Computed values

V4Cr [R-3m]
functional: r2SCAN meta-GGA
interband ε2 (3 eV): 25
interband ε2 (5 eV): 8.0

Au2 Ca3 Ge4 [#12]
functional: r2SCAN meta-GGA
interband ε2 (3 eV): 11
interband ε2 (5 eV): 6.3

Hf1 Ru2 Si1 [#63]
functional: r2SCAN meta-GGA
interband ε2 (3 eV): 20
interband ε2 (5 eV): 12

Au1 S1 Sb1 [#198]
functional: r2SCAN meta-GGA
interband ε2 (3 eV): 11
interband ε2 (5 eV): 7.0

Ga3 Ge2 La3 Rh1 [#189]
functional: r2SCAN meta-GGA
interband ε2 (0.5 eV): 13
interband ε2 (0.75 eV): 19
interband ε2 (1 eV): 20
interband ε2 (1.25 eV): 25
interband ε2 (1.5 eV): 28
interband ε2 (2 eV): 30

Ca2RhPdSn4 [Amm2]
functional: r2SCAN meta-GGA
interband ε2 (0.5 eV): 39
interband ε2 (0.75 eV): 29
interband ε2 (1 eV): 22
interband ε2 (1.25 eV): 19
interband ε2 (1.5 eV): 16
interband ε2 (2 eV): 15

Ga2GeBi [I-42d]
functional: r²SCAN+rVV10
interband ε2 (0.5 eV): 7.4
interband ε2 (0.75 eV): 3.6
interband ε2 (1 eV): 3.4
interband ε2 (1.25 eV): 5.9
interband ε2 (1.5 eV): 8.2
interband ε2 (2 eV): 8.5

Fe12 Nd2 P7 [#174]
functional: r2SCAN meta-GGA
interband ε2 (0.5 eV): 62
interband ε2 (0.75 eV): 47
interband ε2 (1 eV): 37
interband ε2 (1.25 eV): 31
interband ε2 (1.5 eV): 25
interband ε2 (2 eV): 19

La1 Lu1 O2 [#166]
functional: r2SCAN meta-GGA
interband ε2 (0.5 eV): 25
interband ε2 (0.75 eV): 37
interband ε2 (1 eV): 43
interband ε2 (1.25 eV): 33
interband ε2 (1.5 eV): 16
interband ε2 (2 eV): 10

Au3 Ba2 Sn1 Zn4 [#115]
functional: r2SCAN meta-GGA
interband ε2 (3 eV): 7.1
interband ε2 (5 eV): 6.2

B1 Eu1 Ni4 [#191]
functional: r2SCAN meta-GGA
interband ε2 (3 eV): 12
interband ε2 (5 eV): 6.6

Cu11Zn [P2/m]
functional: r2SCAN meta-GGA
interband ε2 (0.5 eV): 14
interband ε2 (0.75 eV): 4.7
interband ε2 (1 eV): 2.3
interband ε2 (1.25 eV): 1.4
interband ε2 (1.5 eV): 1.0
interband ε2 (2 eV): 6.1

Au1 Hf2 Ir1 [#123]
functional: r2SCAN meta-GGA
interband ε2 (0.5 eV): 61
interband ε2 (0.75 eV): 65
interband ε2 (1 eV): 49
interband ε2 (1.25 eV): 30
interband ε2 (1.5 eV): 16
interband ε2 (2 eV): 8.3

P2 Ru2 Y1 [#139]
functional: r2SCAN meta-GGA
interband ε2 (3 eV): 13
interband ε2 (5 eV): 11

Y3Pt2Ga9 [Immm]
functional: r2SCAN meta-GGA
interband ε2 (3 eV): 18
interband ε2 (5 eV): 9.0

Au1 Ge4 La2 Zn3 [#115]
functional: r2SCAN meta-GGA
interband ε2 (3 eV): 17
interband ε2 (5 eV): 7.2